Computed values

| compound | space group | method | remark | net magnetic moment [μB per formula unit] |
|---|---|---|---|---|
| Bi4SY5 | R-3m | GGA-PBEsol | - | 0.00 |
| CsCl-type CoHf | - | WC | - | 0.81 |
| Na2HgTiO4 | Amm2 | r2SCAN+rVV10 | - | 0.00 |
| CdHoMnO6Sc | P-1 | r2SCAN+U | 4f moments left out; the magnetic order is undecided | 1.5 |
| CoMn3O8 | Pm | r2SCAN+U | - | 0.00 |
| Bi2CHf3N | R3m | r2SCAN meta-GGA | - | 0.00 |
| Sr2RuSnO6 | P4/mcc | GGA-PBE | another spin order may be lower | 2.03 |
| Ba7Cu8IrO48Si16 | P1 | HSE06 hybrid DFT | the magnetic order is undecided | 1.00 |
| L12 FePd3 | Pm-3m | GGA-PBEsol | - | 4.31 |
| perovskite KNiF3 | Pm-3m | r2SCAN0 | in its own antiferromagnetic order | 0.00 |
| BTi3 | Cmcm | r2SCAN meta-GGA | - | 0.00 |
| Cd3N4W | Pmn2_1 | HSE06 hybrid DFT | - | 0.00 |
| Na3O9S2V | P2_1/m | PBE+U | another spin order may be lower | 2.00 |
| Br4Cl2IrK2 | C2/m | r2SCAN+rVV10 | - | 0.00 |
| O6PbTaTlZr | Pmn2_1 | r2SCAN meta-GGA | - | 0.00 |
| AuNTi3 | Pm-3m | GGA-PBEsol | the magnetic order is undecided | 0.48 |
| Cs2F6GaTl | R3 | r2SCAN meta-GGA | - | 0.00 |
| AgCrTe2 | R3m | LAK | other calculations of this phase find no net moment | 3.00 |
| Co4NiPtRu2 | P2/m | DFT-LDA | another spin order may be lower | 6.06 |
| O3ScV | Cc | r2SCAN+U+rVV10 | - | 0.00 |
| C16 NiZr2 | I4/mcm | optB88-vdW | - | 0.00 |
| FeOCl·H2O | P-1 | r2SCAN+rVV10 | - | 0.00 |
| Zn2OTe | P-4m2 | r2SCAN+rVV10 | - | 0.00 |
| In15Mo8O48Rh | Cmm2 | r2SCANh | - | 0.00 |
| C4Fe3V3 | Amm2 | GGA-PBE | - | 0.00 |
| GaV8 | I4/mmm | r2SCAN meta-GGA | - | 0.00 |
| Ge2Y | Cmmm | r2SCAN meta-GGA | - | 0.00 |
| KNb2N3 | R-3m | r2SCAN meta-GGA | the magnetic order is undecided | 0.26 |
| BaMn3Sn4O12 | Im-3 | r2SCAN meta-GGA | another spin order may be lower | 5.0 |
| CoFe5NiPt | P4/mmm | r2SCAN meta-GGA | another spin order may be lower | 16.77 |
| AsCdRb | P4/nmm | GGA-PBE | - | 0.00 |
| CsTa2RuTe3 | P21/m | vdW-DF3-opt2 | - | 0.00 |